Simulation summary

MgZr4InC2 [P-6m2] was studied in r2SCAN, where its volume of the conventional unit cell (8 atoms) equals 150.2 Å³. ordered ZnTe0.5Se0.5 [Cm] was studied in PBEsol, where its unit cell volume (16 atoms) equals 477.2 Å³. BaPdRuSi2 [I-4m2] was studied in r2SCAN, where its volume of the unit cell (10 atoms) equals 209.6 Å³ and its volume per atom equals 20.96 Å³. face-centered cubic Pb was studied in SevenNet-0 (machine-learned potential), where its volume of the unit cell equals 127.9 Å³ and its number of atoms in the cell equals 4. Within r2SCAN, In3GaAs4 [Amm2] is found to have a unit cell volume of 455.9 Å³, a number of formula units Z of 2 and a volume per atom of 28.49 Å³. NdThGeP [I4_1md] was studied in r2SCAN, where its unit cell volume equals 430.2 Å³, its number of formula units Z equals 4 and its volume per atom equals 26.89 Å³. W3ReFe8 [P3m1] was studied in SevenNet-0 (machine-learned potential), where its unit cell volume equals 144.4 Å³, its number of formula units Z equals 1 and its volume per atom equals 12.03 Å³. C18H21N [P-1] was studied in r2SCAN+rVV10, where its unit-cell volume (80 atoms) equals 656.0 Å³. Ge2Bi2Te5 [Cm] was studied in LDA, where its unit cell volume (Z = 2) equals 552.9 Å³ and its volume per atom equals 30.72 Å³. In3GaAl3Sb7 [R3m] was studied in r2SCAN, where its unit cell volume (hexagonal axes, Z = 3) equals 1336 Å³ and its volume per atom equals 31.81 Å³. CuTeBrCl4 [C2] was studied in r2SCAN+U+rVV10, where its conventional cell volume equals 362.0 Å³ and its number of formula units Z equals 2. Within PBEsol, Mn2Sb [P4/nmm] (remark: not the ground state) is found to have a volume of the conventional unit cell (Z = 2) of 92.75 Å³ and a volume per atom of 15.46 Å³. Na2HfSe3 [C2/m] was studied in HSE06+D3, where its cell volume equals 532.8 Å³, its number of atoms in the cell equals 24 and its volume per atom equals 22.20 Å³. Within PBEsol, Cs2PtCd [P-3m1] is found to have a conventional cell volume of 158.6 Å³ and a number of formula units Z of 1. Within r2SCAN+D3(BJ)-ATM, Mg4SnSiO8 [I-4] is found to have a cell volume V of 345.9 Å³ and a number of atoms in the cell of 28. Within r2SCAN, CsRb2LaF6 [C2/m] is found to have a cell volume V (Z = 2) of 485.0 Å³. InGaPSb [P3m1] was studied in PET-OMat-S (machine-learned potential), where its conventional cell volume equals 113.7 Å³ and its number of atoms in the cell equals 4. Within r2SCAN, ordered Cd0.5Zn0.5Te [I-42d] is found to have a unit cell volume (16 atoms) of 507.2 Å³. Within PET-OMat-S (machine-learned potential), Au3In2Sn [C2/m] is found to have a unit cell volume (12 atoms) of 272.4 Å³ and a volume per atom of 22.70 Å³. Mn5Fe2Ni7 [P4/mmm] was studied in SevenNet-l3i5 (machine-learned potential), where its volume of the conventional unit cell (Z = 1) equals 168.0 Å³. Hf3C2N [I4/mmm] was studied in AM05, where its cell volume equals 143.7 Å³ and its number of formula units Z equals 2. Cu2RuO3 [P21/m] was studied in r2SCAN, where its unit cell volume equals 267.8 Å³ and its number of atoms in the cell equals 24. Within HSE06, Ga2Sc3N5 [I4/mmm] is found to have a unit cell volume of 213.8 Å³ and a number of formula units Z of 2. KNbTeO6 [Ima2] was studied in PBEsol, where its unit cell volume (36 atoms) equals 549.4 Å³.